Computed values

Within PBEsol+U, ZrSiO4 (F-43m) is found to have a unit-cell volume (24 atoms) of 558.4 Å³.
Zn2Hg2SSe3 (P3m1) was studied in Stillinger-Weber (force field), where its conventional cell volume equals 197.1 Å³ and its number of atoms in the cell equals 8.